{"compound": "RbMgInCl6", "space_group": "P312", "method": "PBEsol", "ε_s": 6.0}
{"compound": "B1 lanthanum arsenide", "system": "holes", "method": "HSE06+SOC", "(PF/τ)_max (300 K) [×10¹⁰ W/(m K² s)]": 13, "(PF/τ)_max (600 K) [×10¹⁰ W/(m K² s)]": 41, "(PF/τ)_max (900 K) [×10¹⁰ W/(m K² s)]": 76}
{"compound": "LaAu2Ga2", "space_group": "I4/mmm", "method": "r2SCAN", "η of the EFG at La": 0.00, "electric field gradient V_zz at Ga [×10²¹ V/m²]": 1.23, "η of the EFG at Ga": 0.00}
{"compound": "GaAl5As3Sb3", "space_group": "Cm", "method": "HSE06", "calculated widest gap in the density of states around E_F [eV]": 1.306, "calculated HOMO-LUMO energy gap ΔE_HL [eV]": 1.306}
{"compound": "Na3ScCr2Te6", "space_group": "C2/m", "method": "r2SCAN+rVV10", "electron effective mass along the a axis [m₀]": 1.8, "electron effective mass along the b axis [m₀]": 1.9}
{"compound": "strontium indium sulfide (SrIn2S4)", "space_group": "I422", "method": "r2SCAN", "lowest optical phonon frequency at Γ (imaginary shown as negative) [cm⁻¹]": 50.72, "⟨ε_∞⟩": 5.082, "isotropically averaged refractive index n(λ → ∞)": 2.254, "birefringence (n_e − n_o)": 0.277}
{"compound": "CdIn2S4", "space_group": "Fd-3m", "method": "r2SCAN", "total magnetic moment per atom [μB per atom]": 0.00}
{"compound": "ordered VSe1.5S0.5", "space_group": "P-6m2", "method": "r2SCAN+rVV10", "Fermi-level density of states [per eV per atom]": 0.070}
{"compound": "Cu2HfIn", "space_group": "Fm-3m", "method": "Meep, on r2SCAN", "wire-grid polarizer extinction ratio at 365 nm [dB]": 32.4, "transmission of the wire grid at 365 nm [%]": 64}
{"compound": "KHC2O4", "space_group": "P21/c", "system": "(11-2) surface, ending in O over K, from the bulk band edges", "method": "HSE06", "valence band maximum below the vacuum level [eV]": 7.23}
{"compound": "Sr3Al2Sn3", "space_group": "Cmcm", "method": "r2SCAN", "ε_2 at 3 eV excluding the intraband (Drude) term": 19, "ε_2 at 5 eV excluding the intraband (Drude) term": 5.1}
{"compound": "MgCd2Te3", "space_group": "Cc", "system": "magnesium-site nickel", "method": "r2SCAN+rVV10 with HSE06 band edges", "number of unpaired electrons in the +1 charge state": 3, "number of unpaired electrons in the 0 charge state": 2, "number of unpaired electrons in the -1 charge state": 1}
{"compound": "TiNbAs", "space_group": "Pmmn", "method": "r2SCAN", "reflectance at 450 nm [%]": 53, "reflectance at 550 nm [%]": 55, "reflectance at 633 nm [%]": 56, "reflectance at 650 nm [%]": 56}
{"compound": "tellurium (Te)", "space_group": "R-3", "method": "r2SCAN+SOC", "valence-band spin splitting Δ_v [meV]": 0.00, "valence-band spin-splitting constant [eV Å]": 0.00, "spin splitting of the conduction band [meV]": 0.00, "conduction-band spin-splitting coefficient α [eV Å]": 0.00}
{"compound": "RbNa2In3I6", "space_group": "C2/m", "method": "r2SCAN+rVV10", "electric field gradient V_zz at Rb [×10²¹ V/m²]": 2.94, "η of the EFG at Rb": 0.70, "Rb quadrupolar coupling constant C_Q (absolute value) [MHz]": 9.49, "highest pure quadrupole resonance frequency of rubidium [MHz]": 5.12, "electric field gradient V_zz at Na [×10²¹ V/m²]": -0.42, "η of the EFG at Na": 0.18}
{"compound": "InGa6Sb7", "space_group": "I-4m2", "method": "PBEsol", "Voigt–Reuss–Hill shear modulus [GPa]": 28.20, "VRH-averaged elastic modulus E [GPa]": 71.12, "elastic tensor component C11 [GPa]": 91.44, "elastic tensor component C12 [GPa]": 20.82, "elastic tensor component C13 [GPa]": 36.50, "elastic tensor component C33 [GPa]": 75.68}